{"formula": "CsKFe2Cl8", "sg": "C2/m", "xc": "r2SCAN+U+rVV10", "principal EFG component Vzz at the Cs site [×10²¹ V/m²]": -7.72, "EFG asymmetry parameter η at the Cs site": 0.77, "Cs quadrupolar coupling constant CQ (absolute value) [MHz]": 0.640, "highest Cs NQR frequency [MHz]": 0.128, "principal EFG component Vzz at the K site [×10²¹ V/m²]": -1.73, "EFG asymmetry parameter η at the K site": 0.36}
{"formula": "ScMgPt2Ga4", "sg": "Amm2", "xc": "DFT-r2SCAN", "worst-axis ρ0λ [×10⁻¹⁶ Ω m²]": 18.4}
{"formula": "Ba6Sr3Ca2", "sg": "C2/m", "xc": "DFT-r2SCAN", "minimum Ca–Ca interatomic distance [Å]": 3.88, "minimum Ba–Ca interatomic distance [Å]": 4.06, "minimum Ba–Sr interatomic distance [Å]": 4.16, "minimum Ba–Ba interatomic distance [Å]": 4.27, "minimum Sr–Sr interatomic distance [Å]": 4.27}
{"formula": "Sc4SiTe2Se", "sg": "P2/m", "xc": "DFT-r2SCAN", "theoretical Eg [eV]": 0.00}
{"formula": "BaLu2O4", "sg": "Cmcm", "xc": "DFT-r2SCAN", "hull distance [meV atom⁻¹]": 45, "energy of cohesion [eV/atom]": 6.68, "crystallographic density Dx [g/cm^3]": 8.72}
{"formula": "LiZn4As3", "sg": "R-3m", "xc": "DFT-r2SCAN", "⟨V_Bader⟩(Li) [Å³]": 4.1, "⟨V_Bader⟩(Zn) [Å³]": 15.3, "⟨V_Bader⟩(As) [Å³]": 29.0}
{"formula": "Y5Si3(10-11) surface", "sg": "P63/mcm", "case": "top layer a half-occupied layer of Y, then Si, Y, YSi, Y, Si and 2 Y", "xc": "DFT-r2SCAN", "surface energy [J m-2]": 1.39}
{"formula": "ScInAl2N4(010) surface", "sg": "C2/m", "case": "7.6 Å film", "xc": "DFT-HSE06", "theoretical Eg [eV]": 0.79}
{"formula": "Ca6Pd5Zn", "sg": "Immm", "xc": "DFT-r2SCAN", "N(EF) [per eV per atom]": 0.31}
{"formula": "ThRu4P12", "sg": "Im-3", "xc": "DFT-r2SCAN", "modulus of rigidity [GPa]": 128, "Young's modulus [GPa]": 310, "Poisson's ratio (μ)": 0.21, "crystallographic density Dx [g/cm^3]": 6.36, "bulk modulus (K) [GPa]": 178, "A^U": 0.00}
{"formula": "SrPbIn2I6", "sg": "R3", "xc": "r2SCAN+rVV10", "formation enthalpy [eV/atom]": -0.94}
{"formula": "CaCN2(11-20) [R-3m] on AlGaAs2(112) [P-4m2] [zincblende (110)]", "xc": "r2SCAN+rVV10", "interface separation energy [J m-2]": 1.04, "d_min (film–substrate) [Å]": 1.95, "interfacial dipole [eV]": -2.02}